First-principles data

[Stillinger-Weber (force field)] Zn7CdS4Se3Te (Pm): unit-cell volume = 363.7 Å³, number of atoms in the cell = 16